Simulation summary

[r2SCAN+rVV10] Cr2Se2IBr [Pmm2, orthorhombic]: layer net moment = 6 μB per formula unit, layer thickness between outermost nuclei = 5.86 Å, layer spacing in the crystal = 8.26 Å, shortest contact between layers = 3.96 Å
[r2SCAN+rVV10] C4H6CuO5 [Pmn2_1, orthorhombic]: layer net moment = 1 μB per formula unit, layer thickness between outermost nuclei = 8.00 Å, layer spacing in the crystal = 6.03 Å, shortest contact between layers = 2.37 Å
[r2SCAN+rVV10] AmSe2Cl2 [C2/m, monoclinic]: layer net moment = 6 μB per formula unit, layer thickness between outermost nuclei = 3.79 Å, layer spacing in the crystal = 6.21 Å, shortest contact between layers = 3.46 Å
[r2SCAN+rVV10] YbOBr [P4/nmm, tetragonal]: layer net moment = 1 μB per formula unit, layer thickness between outermost nuclei = 5.56 Å, layer strain when freed = -0.3 %, layer spacing in the crystal = 8.32 Å, shortest contact between layers = 3.86 Å